First-principles data

At the r²SCAN level, Ti₂FeRh (Fm-3m, cubic) shows a unit cell volume of 226.2 Å³ and a number of formula units Z of 4. According to PBEsol, C (Fd-3m, cubic) has a unit cell volume (8 atoms) of 44.78 Å³ and a volume per atom of 5.598 Å³.